zinc-blende MnS by DFT-r2SCAN => splitting between the top valence band and the next same-spin band 0.00 eV